First-principles data

compound & space group & functional & result \\
\hline
Cs₃Sc₂Cl₉ & R3̄c & r2SCAN+rVV10 & u_rms of Cs along c at 298 K 0.171 Å; r.m.s. amplitude of thermal vibration of Cs transverse to the c-axis at T = 298 K 0.152 Å; u_rms of Sc along c at 298 K 0.126 Å; r.m.s. amplitude of thermal vibration of Sc transverse to the c-axis at T = 298 K 0.123 Å; u_rms of Cl along c at 298 K 0.152 Å; r.m.s. amplitude of thermal vibration of Cl transverse to the c-axis at T = 298 K 0.148 Å \\
CsNa₃P₄O₁₂·4H₂O & Imm2 & r2SCAN meta-GGA & rms displacement u_rms of H along [100] at T = 298 K 0.185 Å; rms displacement of H along the b axis at 298 K 0.221 Å; u_rms of H along c at 298 K 0.193 Å; rms displacement u_rms of P along [100] at T = 298 K 0.090 Å; rms displacement of P along the b axis at 298 K 0.102 Å; u_rms of P along c at 298 K 0.119 Å \\
hafnium tin carbide MAX phase & - & r2SCAN meta-GGA & u_rms of Hf along c at 298 K 0.054 Å; r.m.s. amplitude of thermal vibration of Hf transverse to the c-axis at T = 298 K 0.057 Å; u_rms of Sn along c at 298 K 0.059 Å; r.m.s. amplitude of thermal vibration of Sn transverse to the c-axis at T = 298 K 0.089 Å; u_rms of C along c at 298 K 0.069 Å; r.m.s. amplitude of thermal vibration of C transverse to the c-axis at T = 298 K 0.063 Å \\
ThOs₂Si₂ & I4/mmm & r2SCAN meta-GGA & u_rms of Th along c at 298 K 0.070 Å; r.m.s. amplitude of thermal vibration of Th transverse to the c-axis at T = 298 K 0.070 Å; u_rms of Os along c at 298 K 0.064 Å; r.m.s. amplitude of thermal vibration of Os transverse to the c-axis at T = 298 K 0.051 Å; u_rms of Si along c at 298 K 0.066 Å; r.m.s. amplitude of thermal vibration of Si transverse to the c-axis at T = 298 K 0.062 Å \\
Gd₂IrO₆ & P2₁2₁2₁ & r2SCAN meta-GGA & rms displacement u_rms of Gd along [100] at T = 298 K 0.070 Å; rms displacement of Gd along the b axis at 298 K 0.069 Å; u_rms of Gd along c at 298 K 0.070 Å; rms displacement u_rms of Ir along [100] at T = 298 K 0.057 Å; rms displacement of Ir along the b axis at 298 K 0.059 Å; u_rms of Ir along c at 298 K 0.060 Å \\
Na₅TaO₅ & C2/c & r2SCAN meta-GGA & rms displacement u_rms of Na along [100] at T = 298 K 0.106 Å; rms displacement of Na along the b axis at 298 K 0.118 Å; u_rms of Na along c at 298 K 0.104 Å; rms displacement u_rms of Ta along [100] at T = 298 K 0.069 Å; rms displacement of Ta along the b axis at 298 K 0.074 Å; u_rms of Ta along c at 298 K 0.073 Å \\
Ca2BiCrO6 & Cmc21 & r2SCAN+U & rms displacement u_rms of Cr along [100] at T = 298 K 0.092 Å; rms displacement of Cr along the b axis at 298 K 0.080 Å; u_rms of Cr along c at 298 K 0.072 Å; rms displacement u_rms of O along [100] at T = 298 K 0.105 Å; rms displacement of O along the b axis at 298 K 0.107 Å; u_rms of O along c at 298 K 0.097 Å \\
TlEuMo₂O₈ & P4/nnc & r2SCAN meta-GGA & u_rms of Tl along c at 298 K 0.170 Å; r.m.s. amplitude of thermal vibration of Tl transverse to the c-axis at T = 298 K 0.176 Å; u_rms of Eu along c at 298 K 0.078 Å; r.m.s. amplitude of thermal vibration of Eu transverse to the c-axis at T = 298 K 0.081 Å; u_rms of Mo along c at 298 K 0.077 Å; r.m.s. amplitude of thermal vibration of Mo transverse to the c-axis at T = 298 K 0.089 Å \\